Calculated properties

B2AsSb (R3m); DFT-LDA; calculated minimum direct band gap: 1.143 eV